Simulation summary

formula & space group & case & method & remark & result \\
\hline
ilmenite-type zinc metagermanate & - & - & rMS-RPBEl & - & hole conductivity effective mass (directional harmonic mean) 2.114 m_0 \\
W$_2$MoS$_4$Te$_2$ & Cm & +1% uniaxial strain along [010] & r2SCAN+D3(BJ) & - & hole conductivity effective mass (directional harmonic mean) 0.814 m_0; strain energy per atom 1.120 meV/atom; stress along the uniaxial loading direction (positive for tension) 1.822 GPa \\
BeZn$_4$S$_3$Se$_2$ & R3m & - & r2SCAN & - & hole conductivity effective mass (directional harmonic mean) 0.416 m_0 \\
ZnTlAlSeTe$_3$ & P1 & - & r2SCAN & - & hole conductivity effective mass (directional harmonic mean) 0.232 m_0 \\
Sr3ZnO4 & Amm2 & - & vdW-DF3-opt2 & doubtful & hole conductivity effective mass (directional harmonic mean) 3.706 m_0 \\
Ca$_6$HfS$_8$ & Fm$\bar{3}$m & +3% uniaxial strain along [111], other dimensions held & PBEsol & - & hole conductivity effective mass (directional harmonic mean) 0.619 m_0; strain energy per atom 5.759 meV/atom; stress along the uniaxial loading direction (positive for tension) 2.749 GPa \\
LaLiCdAs$_2$ & P3m1 & -1.5% biaxial strain in the (0001) plane & SCAN & - & hole conductivity effective mass (directional harmonic mean) 0.252 m_0 \\
Pb$_2$GeCl$_6$ & R$\bar{3}$m & - & MGGAC & - & hole conductivity effective mass (directional harmonic mean) 1.824 m_0 \\
Rb$_2$LiAlF$_6$ & P$\bar{3}$m1 & - & r2SCAN & - & hole conductivity effective mass (directional harmonic mean) 6.762 m_0 \\
MgGeF$_4$ & P1 & - & HSEsol & doubtful & hole conductivity effective mass (directional harmonic mean) 2.963 m_0 \\
NaCu$_2$VSe$_4$ & P$\bar{4}$2m & - & TM & doubtful & hole conductivity effective mass (directional harmonic mean) 0.686 m_0 \\
AgZn$_2$AlSe$_4$ & I$\bar{4}$2m & - & PBEsol+D3(BJ) & - & hole conductivity effective mass (directional harmonic mean) 0.268 m_0 \\